{"compound": "C-terminated Ti3AlC(001) covered by Ba(110)", "method": "r²SCAN+rVV10", "work of separation [J/m²]": 1.67, "work of adhesion (at most twice the metal's surface energy) [J/m²]": 0.80, "contact angle [degrees]": 0, "spacing [Å]": 2.63}